Calculations on AgCdInS3 (space group Cm) with G0W0@r2SCAN (remark: or more) yield a maximum directional hole effective mass (G₀W₀) of 50 m_0.